Calculated properties

V2NiGe [P21/m] by r2SCAN meta-GGA => formation energy relative to the convex hull 36 meV per atom, cohesive energy per atom 4.80 eV per atom, electronic density of states at the Fermi level N(EF) 0.57 per eV per atom, unrenormalized Sommerfeld coefficient γ0 5.40 mJ/(mol K²), mass density 7.61 g/cc
Au4 Ba1 Zn2 [I4/mmm, tetragonal] by r2SCAN meta-GGA => formation energy relative to the convex hull 106 meV per atom, cohesive energy per atom 3.09 eV per atom, electronic density of states at the Fermi level N(EF) 0.24 per eV per atom, unrenormalized Sommerfeld coefficient γ0 3.99 mJ/(mol K²), mass density 12.47 g/cc, ΔEf with SOC -0.415 eV per atom
Bi1 Co6 Zr12 [Im-3, cubic] by r2SCAN meta-GGA => formation energy relative to the convex hull 122 meV per atom, cohesive energy per atom 5.36 eV per atom, electronic density of states at the Fermi level N(EF) 1.14 per eV per atom, unrenormalized Sommerfeld coefficient γ0 50.9 mJ/(mol K²), mass density 7.42 g/cc, ΔEf with SOC -0.151 eV per atom
Ge1 In1 La4 [P2_1/m, monoclinic] by r2SCAN meta-GGA => formation energy relative to the convex hull 44 meV per atom, cohesive energy per atom 4.26 eV per atom, electronic density of states at the Fermi level N(EF) 0.62 per eV per atom, unrenormalized Sommerfeld coefficient γ0 8.76 mJ/(mol K²), mass density 6.44 g/cc
Er1 Eu1 Li1 S3 [C2/m, monoclinic] by r2SCAN meta-GGA => formation energy relative to the convex hull 6 meV per atom, electronic density of states at the Fermi level N(EF) 0.24 per eV per atom, unrenormalized Sommerfeld coefficient γ0 3.42 mJ/(mol K²), mass density 5.44 g/cc, M_tot (excl. Er 4f) 0.00 μB per formula unit
PdNi2Sn4 [R-3m], (0001) surface, 8.9 Å film by PBEsol+DMFT => Sommerfeld coefficient γ 10.465 mJ/(mol K²)
O6 Pa1 Rb6 [R-3, rhombohedral] by r2SCAN meta-GGA => formation energy relative to the convex hull 18 meV per atom, cohesive energy per atom 4.17 eV per atom, electronic density of states at the Fermi level N(EF) 0.76 per eV per atom, unrenormalized Sommerfeld coefficient γ0 23.3 mJ/(mol K²), mass density 4.85 g/cc, ΔEf with SOC -2.048 eV per atom
beryllium aluminum oxide (BeAl2O4) [Pnma, orthorhombic] by a learned potential, quasi-harmonic to first order, at constant pressure, without any electrons' part, on a structure that the potential relaxed and DFT didn't => constant-pressure heat capacity at 300 K from a machine-learning potential 104.3 J/(mol K); vs experiment: heat capacity 25.4 cal/(mol K) (273 to 373 K)
Hf2V3Os [R-3m] by PBEsol+DMFT => Sommerfeld coefficient γ 12.894 mJ/(mol K²)
Au2 Hf1 Pd4 [P1, triclinic] by r2SCAN meta-GGA => formation energy relative to the convex hull 45 meV per atom, cohesive energy per atom 4.75 eV per atom, electronic density of states at the Fermi level N(EF) 0.29 per eV per atom, unrenormalized Sommerfeld coefficient γ0 4.83 mJ/(mol K²), mass density 14.61 g/cc, ΔEf with SOC -0.530 eV per atom
Rh2AuIn [P4/mmm] by r2SCAN meta-GGA => formation energy relative to the convex hull 82 meV per atom, cohesive energy per atom 4.36 eV per atom, electronic density of states at the Fermi level N(EF) 0.66 per eV per atom, unrenormalized Sommerfeld coefficient γ0 6.24 mJ/(mol K²), mass density 13.41 g/cc, ΔEf with SOC -0.196 eV per atom
alpha-Sr2VO4 by PBEsol+DMFT => Sommerfeld coefficient γ 34.734 mJ/(mol K²)
Co3Ge4 [C2/m] by r2SCAN meta-GGA => formation energy relative to the convex hull 76 meV per atom, cohesive energy per atom 4.26 eV per atom, electronic density of states at the Fermi level N(EF) 0.53 per eV per atom, unrenormalized Sommerfeld coefficient γ0 8.68 mJ/(mol K²), mass density 7.90 g/cc
amorphous Al50Sr32Ti18 oxide by r2SCAN+rVV10 (remark: a learned potential made the glass) => vibrational entropy S_vib at 300 K 2.25 k_B per atom, E_ZPE 76.1 meV per atom
Co2 Ir3 Ti3 [P-62m, hexagonal] by PBEsol+DMFT => Sommerfeld coefficient γ 18.496 mJ/(mol K²)
Ge3 Nb4 W1 [I4/mcm, tetragonal], (100) facet, film 10.0 angstroms in thickness by PBEsol+DMFT => Sommerfeld coefficient γ 14.656 mJ/(mol K²)